Calculated properties

crystal, symmetry, functional, shear modulus [GPa], Young's modulus [GPa]
BiAl2Te4, P-4n2, r2SCAN+rVV10, 10, 25